[r2SCAN meta-GGA] NaZr6C3O6 (P-31m): total spin moment = 0.00 μB/formula unit
[r2SCAN meta-GGA] VAu2N (P3m1) (remark: the magnetic order is undecided): total spin moment = 0.15 μB/formula unit
[DFT (PBEsol)] TaMnPd6 (P-6m2) (remark: another spin order may be lower): total spin moment = 4.26 μB/formula unit
[r2SCAN meta-GGA] Ba4PdGa (C2/c): total spin moment = 0.75 μB/formula unit
[HSE06 hybrid DFT] Ru4IrCoSi2 (P-4m2) (remark: another spin order may be lower): total spin moment = 6.36 μB/formula unit
[r²SCAN+rVV10] Ca5Y3S8 (R-3m): total spin moment = 0.00 μB/formula unit
[DFT (PBEsol)] MgEr2 (I4/mmm) (remark: another spin order may be lower): total spin moment = 4.51 μB/formula unit
[r2SCAN meta-GGA] ErPt7 (Fm-3m) (remark: 4f moments left out): total spin moment = 0.00 μB/formula unit
[r²SCAN+rVV10] Na3Ba2Ir6B6 (I4/mmm): total spin moment = 0.00 μB/formula unit
[r²SCAN+rVV10] TaCo2As3 (P-6m2): total spin moment = 0.00 μB/formula unit
[r2SCAN meta-GGA] BaLu2NiO5 (P4/mbm): total spin moment = 0.00 μB/formula unit
[r²SCAN+U+rVV10] K2MnCl5 (I4mm): total spin moment = 4.0 μB/formula unit
[r²SCAN+rVV10] cubic BaSnO3 (Pm-3m): total spin moment = 0.00 μB/formula unit
[r²SCAN+U] HgMn3O6 (P2/m): total spin moment = 9.35 μB/formula unit
[r2SCAN meta-GGA] LaUPt2 (Pmmn): total spin moment = 0.00 μB/formula unit
[r2SCAN meta-GGA] La2MgSnO6 (P21/c): total spin moment = 0.00 μB/formula unit